When the (001) surface of NiRhBi4 in P2/m (no spin) is calculated with DFT-r2SCAN, the surface energy γ is 0.74 J/m².